DD-RSH-CAM run on Ba2Si5N8 (space group Pmn21), potassium substituting for barium, 2a position with (x, y, z) = (0, 0.14, 0.37) (remark: further charges may be stable) finished: (0/-) defect level above the top of the valence band = 1.18 eV, (0/-) defect level below the bottom of the conduction band = 3.73 eV
hybrid DFT (HSE06) run on ErAgPb (space group P-62m) (remark: 4f levels left out) finished: calculated bandgap = 0.00 eV
DFT (r2SCAN) run on ilmenite-type potassium metaantimonate finished: electron density-of-states effective mass = 0.47 m_0, effective conduction band density of states (300 K) = 8.1e+18 per cm³, energy distance from the lowest conduction band to the next = 2.96 eV, effective hole mass = 8.7 m_0, valence band DOS mass = 24 m_0, NV (300 K) = 3e+21 per cm³
DFT (r2SCAN) run on Zr2TaNbGe2 (space group Immm) finished: zz component of the Zr electric-field-gradient tensor in its principal axis system = -6.29 ×10²¹ V/m², quadrupole asymmetry parameter for zirconium = 0.02, abs(CQ) for Zr = 26.8 MHz, highest nuclear quadrupole resonance frequency of zirconium = 8.03 MHz, zz component of the Ta electric-field-gradient tensor in its principal axis system = -5.72 ×10²¹ V/m², quadrupole asymmetry parameter for tantalum = 0.88